Simulation summary

Compound & Symmetry & Theory & Remark & Result \\
\hline
Nb3As & Pm-3n & DFT (PBEsol) & - & unit cell volume (8 atoms) 131.3 Å³ \\
Fe$_4$Pd$_5$ & I4/mmm, No. 139 & r2SCAN meta-GGA & - & unit cell volume (18 atoms) 250.2 Å³; volume per atom 13.90 Å³ \\
V$_8$Ru & I4/mmm, No. 139 & r2SCAN meta-GGA & - & unit cell volume (18 atoms) 237.2 Å³ \\
Ta$_2$Mo$_3$Ni & R$\bar{3}$m, No. 166 & DFT (PBEsol) & - & unit cell volume (hexagonal axes, 18 atoms) 279.8 Å³; volume per atom 15.54 Å³ \\
K$_2$PtS$_2$ & Immm, No. 71 & DFT (PBE) & - & unit cell volume 250.1 Å³; number of atoms in the cell 10 \\
Li2Si5B50O18 & P1 & r2SCAN+rVV10 & - & unit cell volume 629.2 Å³; number of atoms in the cell 75 \\
ScTiSb & P63/mmc & r2SCAN+rVV10 & - & unit cell volume 121.8 Å³; number of formula units Z 2 \\
2H-silver & - & SCC-DFTB (tight binding) & - & unit cell volume (2 atoms) 38.59 Å³ \\
Cs4Ag2AsP & Amm2 & r2SCAN+rVV10 & - & unit cell volume 554.9 Å³; number of atoms in the cell 16 \\
HfPt3S3Se5 & Pm & PET-OMAD-S+D3(BJ) (machine-learned potential) & doubtful: it relaxed to a cell whose proportions differ from the given one's by over 8% & unit cell volume (12 atoms) 227.9 Å³; volume per atom 18.99 Å³ \\
Pd$_3$WSe$_5$ & R3, No. 146 & DFT (PBEsol) & - & unit cell volume (hexagonal axes) 493.7 Å³; number of formula units Z 3 \\
Ca4HfAs4 & P21/c & r2SCAN meta-GGA & - & unit cell volume (Z = 4) 960.5 Å³; volume per atom 26.68 Å³ \\